Simulation summary

## H6Li2Pt (Fm-3m, No. 225), Mg on the Li site
HSE results
(+/0) level relative to the valence band maximum: 3.86 eV
(+/0) level's depth below the conduction band minimum: 0.03 eV